Computed values

The (11-20) surface of TbInO3 in P63cm was studied in r2SCAN (remark: 4f levels left out), where its surface ionization energy equals 5.95 eV.